First-principles data

When a (112)-oriented CoSi$_{4}$ surface in I4/mmm, no. 139 (spin-restricted) is calculated with PBEsol, the work function is 4.75 eV. When KNa$_{4}$CuO$_{2}$S in P4/mmm, no. 123 is calculated with r2SCAN shifted to the HSE06 gap, the long-wavelength refractive index is 1.75, the high-frequency dielectric constant ε$_{∞}$ is 3.06, the optical constant n at 589 nm is 1.81, the double refraction at long wavelengths is 0.041, the birefringence at 589 nm is 0.038 and the Abbe coefficient is 17. We ran r2SCAN+rVV10 on SiSe$_{2}$ (100) [Ibam] on Mg$_{2}$PN$_{3}$ (100) [Cmc2$_{1}$] and found that its ideal work of separation is 0.27 J/m2, its minimum interfacial distance is 2.77 angstrom and its interface dipole is -0.14 eV. We ran PBEsol on Co$_{4}$PdPt in Cm, no. 8 and found that its total magnetic moment per atom is 1.27 Bohr magnetons per atom. When WIr$_{2}$ in Pnma, no. 62 is calculated with r2SCAN, the plasma frequency ω$_{p}$ is 2.85 eV, the Fermi velocity v$_{F}$ (rms) is 4.32 ×10⁵ m/s, the ρ$_{0}$ × λ is 30.5 ×10⁻¹⁶ Ω m², the ħω_p,min is 2.60 eV, the ω$_{p}$,max is 3.27 eV and the electrical resistivity times electron mean free path (ρ·λ) for transport along the best axis is 23.4 ×10⁻¹⁶ Ω m². We ran r2SCAN on LiTh2Si2 in P4/mbm and found that its avg. Bader charge (Li) is 0.85 e, its avg. Bader charge (Th) is 1.16 e and its avg. Bader charge (Si) is -1.59 e. When YO(NO3) in Aem2 is calculated with r2SCAN+rVV10 shifted to the HSE06 gap, the photon energy at which the direct absorption coefficient reaches 1 μm⁻¹ is 5.18 eV, the computed absorption onset relative to the band gap is 0.53 eV, the photon energy at which the direct absorption coefficient reaches 10 μm⁻¹ is 5.62 eV, the absorption coefficient at 589 nm from direct transitions is 0.00 per μm and the η$_{max}$ of an ideal 0.5 μm thick solar cell (direct transitions only) is 0.0 %. We ran r2SCAN on Sr$_{2}$Pt$_{3}$AgGe$_{4}$ in P-4m2, no. 115 and found that its partial DOS of Sr 4d states at E$_{F}$ per eV and Sr atom is 0.41, its partial DOS of Pt 5d states at E$_{F}$ per eV and Pt atom is 0.30, its partial DOS of Ag 4d states at E$_{F}$ per eV and Ag atom is 0.10, its partial DOS of Ge 4s states at E$_{F}$ per eV and Ge atom is 0.041 and its partial DOS of Ge 4p states at E$_{F}$ per eV and Ge atom is 0.48. When Sc$_{4}$CoAl in F-43m, no. 216 is calculated with r2SCAN, the rigidity modulus is 31.2 GPa, the Young's modulus is 82.4 GPa, the Poisson ratio (ν) is 0.32, the mass density is 3.69 g/cm^3 and the modulus of hydrostatic compression is 77.3 GPa. When CaMg$_{9}$Ni$_{3}$ in C2/m, no. 12 is calculated with r2SCAN, the CIELAB lightness is 87, the color coordinate a* is -2, the CIELAB b* (+ yellow, − blue) is -2 and the C* is 3. We ran WC on a (010)-oriented Zr$_{2}$CoSi$_{2}$ surface in C2/m, no. 12 (film thickness 7.7 Å) and found that its near-Fermi-level density of states (DOS, window half-width ≈ 0.2 eV) is 0.950 states/eV per atom. We ran r2SCAN on Al$_{2}$SeO$_{6}$ in Pnnm, no. 58 and found that its mass density is 4.50 g/cm^3, its energy relative to competing phases is 30 meV/atom and its atomisation energy per atom is 5.05 eV/atom. When Rb$_{2}$AcLaSe$_{4}$ in P2/m, no. 10 (in the K$_{2}$AcLaSe$_{4}$ lattice) is calculated with r2SCAN, the lowest zone-centre optic mode frequency (negative when imaginary) is 47.85 1/cm, the one-third of the trace of the high-frequency dielectric tensor is 4.711 and the directionally averaged long-wavelength refractive index is 2.171. We ran r2SCAN+U on Ba2CaAg2CuF14 in C2/c and found that its first-neighbor distance r(Cu–F) is 1.88 angstrom, its first-neighbor distance r(Ag–F) is 2.05 angstrom, its first-neighbor distance r(Ca–F) is 2.29 angstrom and its first-neighbor distance r(Ba–F) is 2.61 angstrom. When Mg$_{9}$InGa$_{2}$ in P4/mmm, no. 123 is calculated with r2SCAN, the ε$_{2}$ at 3 eV excluding the intraband (Drude) term is 7.5 and the ε$_{2}$ at 5 eV excluding the intraband (Drude) term is 1.2. When PbF2 (Fm-3m) is measured, the longitudinal speed of sound is 3.43 km/s (fluorite, polycrystal) and the Debye temperature is 225 K (cubic, single crystal). When cubic PbF$_{2}$ is calculated with r2SCAN, the speed of sound for longitudinal waves is 3.74 km s⁻¹ and the Debye characteristic temperature is 229 K. When RbPb$_{2}$F$_{5}$ in Immm, no. 71 is calculated with r2SCAN shifted to the HSE06 gap, the index of refraction for a-polarized light (589 nm) is 1.78, the index of refraction for b-polarized light (589 nm) is 1.75 and the refractive index along the c axis at 589 nm is 1.76. We ran r2SCAN+U on HfMoO$_{4}$ in I4$_{1}$/amd, no. 141 and found that its Hf 5d orbital occupancy per atom is 1.6, its occupied Hf 5d band centre relative to the VBM is -4.44 eV, its Mo 4d orbital occupancy per atom is 3.7, its occupied Mo 4d band centre relative to the VBM is -3.25 eV, its O 2p orbital occupancy per atom is 4.9 and its occupied O 2p band centre relative to the VBM is -3.42 eV. When Na$_{2}$CdSiSe$_{2}$Te$_{2}$ in C2, no. 5 (in the Ag$_{2}$CdSiSe$_{2}$Te$_{2}$ lattice) is calculated with PBEsol, the lowest zone-centre optic mode frequency (negative when imaginary) is 21.47 1/cm. When BaZnGaGe$_{2}$ in I-4m2, no. 119 is calculated with r2SCAN, the closest Ge–Ge contact distance is 2.58 angstrom, the first-neighbor distance r(Ga–Ge) is 2.66 angstrom, the first-neighbor distance r(Zn–Ge) is 2.66 angstrom and the first-neighbor distance r(Ba–Zn) is 3.45 angstrom. When Ba4CaCu2Fe4F28 in C2 is calculated with r2SCAN+U, the Pugh's ductility index (B/G) is 2.43, the longitudinal elastic wave velocity (v$_{l}$) is 3.91 km s⁻¹, the transverse acoustic velocity is 2.02 km s⁻¹, the average sound velocity is 2.26 km s⁻¹, the Debye characteristic temperature is 279 K and the theoretical minimum κ$_{L}$ is 0.76 W/mK. We ran r2SCAN+U shifted to the HSE06 gap on BaV4O9 in P2/c and found that its computed absorption onset relative to the band gap is 0.05 eV, its photon energy at which the direct absorption coefficient reaches 10 μm⁻¹ is 2.83 eV, its absorption coefficient at 589 nm from direct transitions is 0.00 per μm and its η$_{max}$ of an ideal 0.5 μm thick solar cell (direct transitions only) is 10.5 %. We ran HSE06 on NaLi$_{2}$MoF$_{6}$ in R-3, no. 148 and found that its lowest zone-centre optic mode frequency (negative when imaginary) is 105.9 1/cm. When ZrS$_{3}$ in P2$_{1}$/m, no. 11 (+1.5% uniaxial deformation along [010]) is calculated with PET-OMat-S+D3(BJ) (machine-learned potential), the lowest zone-centre optic mode frequency (negative when imaginary) is 74.57 1/cm. When a missing O atom ($\mathrm{V_{O}}$) in glassy Ge$_{33.33}$O$_{66.67}$ (at.%) (avg. over sites) is calculated with HSE06 (remark: this method missed its lab check; a learned potential made the glass), the vertical defect level above E$_{v}$, charge state +1 to 0 is 4.08 eV, the unrelaxed charge transition level, energy below E$_{CBM}$, +1 → 0 in the +1 geometry is 1.14 eV, the vertical defect level above E$_{v}$, charge state -1 to 0 is 3.41 eV, the unrelaxed charge transition level, energy below E$_{CBM}$, -1 → 0 in the -1 geometry is 1.82 eV, the vertical defect level above E$_{v}$, charge state -2 to -1 is 3.38 eV and the unrelaxed charge transition level, energy below E$_{CBM}$, -2 → -1 in the -2 geometry is 1.84 eV. We ran SevenNet-0 (machine-learned potential) on CaPdPtGe$_{2}$ in I-4m2, no. 119 and found that its formation energy from the elements is -0.75 eV/atom. When CuGaAl6 in P4/mmm is calculated with r2SCAN, the Cu 3d orbital occupancy per atom is 9.7, the centroid of the occupied Cu 3d PDOS (E$_{F}$ = 0) is -3.88 eV, the Ga 4s orbital occupancy per atom is 1.2, the centroid of the occupied Ga 4s PDOS (E$_{F}$ = 0) is -5.81 eV, the Ga 4p orbital occupancy per atom is 2.2 and the centroid of the occupied Ga 4p PDOS (E$_{F}$ = 0) is -4.36 eV. When TlMn$_{2}$SbCl$_{8}$ in C2/m, no. 12 is calculated with HSE06, the computed minimum direct band gap is 3.21 eV and the computed E$_{g}$^SOC is 3.10 eV. When Sr2GdSbO6 in P21/c is calculated with r2SCAN, the Sr a-axis RMS displacement at 298 K is 0.085 angstrom, the √⟨u_b²⟩ of Sr at 298 K is 0.087 angstrom, the √⟨u_c²⟩ of Sr at 298 K is 0.086 angstrom, the Gd a-axis RMS displacement at 298 K is 0.063 angstrom, the √⟨u_b²⟩ of Gd at 298 K is 0.062 angstrom and the √⟨u_c²⟩ of Gd at 298 K is 0.064 angstrom. We ran r2SCAN on MnNiPdAl in I-4m2 and found that its hyperbolic spectral bandwidth Δ(ħω) is 0.00 eV and its avg. Im ε$_{inter}$ for λ from 800 to 2500 nm is 11. When CdZn$_{4}$S$_{3}$Te$_{2}$ in R3m, no. 160 is calculated with Stillinger-Weber (force field), the cell volume per atom is 24.2 A^3/atom. We ran r2SCAN+U on NaIn$_{2}$VF$_{6}$ in R-3m, no. 166 and found that its formation energy from the elements is -2.61 eV/atom.